According to PBE, Mg5HgO6 (C2/m) has a unit cell volume (Z = 2) of 255.4 Å³.
According to r2SCAN, HoNiC2 (Amm2) has a unit cell volume (8 atoms) of 94.88 Å³ and a volume per atom of 11.86 Å³.
At the r2SCAN+rVV10 level, Rb2TiI4Cl2 (C2/m) shows a unit cell volume of 630.2 Å³ and a number of atoms in the cell of 18.
According to r2SCAN+rVV10, La2FeAlO6 (Fm-3m) has a unit cell volume (Z = 4) of 453.9 Å³.
According to r2SCAN+rVV10, selenium dioxide (P6_3/m) has a unit cell volume (36 atoms) of 582.5 Å³.
According to r2SCAN, MgBeZn3Se5 (Imm2) has a unit cell volume of 444.2 Å³ and a number of atoms in the cell of 20.
At the rMS-RPBEl level, Rh3Pt (I4/mmm) shows a unit cell volume of 111.9 Å³, a number of formula units Z of 2 and a volume per atom of 13.99 Å³.
At the PET-OMAD-S+D3(BJ) (machine-learned potential) level, Sr4Br3Cl5 (Pm) shows a unit cell volume of 353.2 Å³ and a number of formula units Z of 1.
At the LDA level, MoCo2Al (Fm-3m) (remark: doubtful) shows a unit cell volume (16 atoms) of 191.2 Å³.
According to HSE06, Pd2AuZn3 (P4/mmm) has a unit cell volume of 88.65 Å³ and a number of formula units Z of 1.
At the PBEsol level, hexagonal close-packed titanium shows a unit cell volume of 33.49 Å³ and a number of atoms in the cell of 2.
At the PBE level, NaZr4S8 (F-43m) shows a unit cell volume (Z = 4) of 1252 Å³.
According to SevenNet-l3i5 (machine-learned potential), Co2AlSi2 (P-3m1) has a unit cell volume of 61.96 Å³ and a number of atoms in the cell of 5.
According to PBE, rutile cobalt fluoride (remark: not the ground state) has a unit cell volume of 72.18 Å³ and a number of atoms in the cell of 6.
According to r2SCAN+rVV10, K2Ba(OH)2S·6H2O (P4mm) has a unit cell volume of 255.1 Å³ and a number of atoms in the cell of 26.
According to EAM (force field), Al3Pt2 (P-3m1) has a unit cell volume (Z = 1) of 82.01 Å³.
According to r2SCAN-L, NiPt2Pd (P4/mmm) has a unit cell volume (4 atoms) of 57.78 Å³.
According to r2SCAN, Nd6WO12 (R-3) has a unit cell volume (hexagonal axes) of 866.4 Å³ and a number of formula units Z of 3.
According to r2SCAN+rVV10, Hf2ZrTiO8 (Cmm2) has a unit cell volume of 288.1 Å³, a number of formula units Z of 2 and a volume per atom of 12.00 Å³.
According to PBEsol, Ce2Pd4PtGa3 (P-4m2) has a unit cell volume of 182.4 Å³ and a number of formula units Z of 1.
At the GAM level, NbRuC (P4/nmm) shows a unit cell volume (6 atoms) of 72.95 Å³ and a volume per atom of 12.16 Å³.
According to MACE-MPA-0 (machine-learned potential), BaAlAs2O8 (P-3m1) has a unit cell volume (Z = 1) of 188.6 Å³.
According to r2SCAN+rVV10, KSn2I5 (I4/mcm) has a unit cell volume of 1206 Å³, a number of formula units Z of 4 and a volume per atom of 37.70 Å³.
According to r2SCAN, Cu5Al7 (Amm2) has a unit cell volume (Z = 2) of 329.2 Å³ and a volume per atom of 13.72 Å³.
According to r2SCAN+SOC, Ti4CP2N (P-3m1) has a unit cell volume of 98.95 Å³, a number of formula units Z of 1 and a volume per atom of 12.37 Å³.
At the SevenNet-l3i5 (machine-learned potential) level, PdFe (Pm-3m) (remark: not the ground state) shows a unit cell volume of 29.08 Å³ and a number of atoms in the cell of 2.
According to r2SCAN+rVV10, PtMoSe4 (C2/m) has a unit cell volume (12 atoms) of 256.8 Å³.
At the WC level, SrPd2P4 (I4/mmm) shows a unit cell volume of 268.2 Å³ and a number of atoms in the cell of 14.
At the r2SCAN+rVV10 level, KNaSb2Se2S2 (P1) shows a unit cell volume (8 atoms) of 229.3 Å³.
According to PBEsol, ScLuO3 (I4/mcm) has a unit cell volume of 256.1 Å³, a number of formula units Z of 4 and a volume per atom of 12.80 Å³.
At the rev-vdW-DF2 level, InAsSe (Pnma) shows a unit cell volume (Z = 4) of 321.8 Å³ and a volume per atom of 26.82 Å³.
At the r2SCAN level, Pb2ZrTaO6 (P4/mmm) shows a unit cell volume (Z = 1) of 139.2 Å³.